Simulation summary

When AlSnTaO₆ in #163 is calculated with r2SCAN meta-GGA, the modulus of rigidity (G) is 120 GPa, the modulus of elasticity is 305 GPa, the lateral contraction ratio ν is 0.27, the crystal density is 7.29 g/cm³, the inverse volume compressibility is 219 GPa and the A^U is 0.11.
When Ca3Al2P4 in C2/c is calculated with r²SCAN+rVV10, the modulus of rigidity (G) is 41 GPa and the modulus of elasticity is 100 GPa.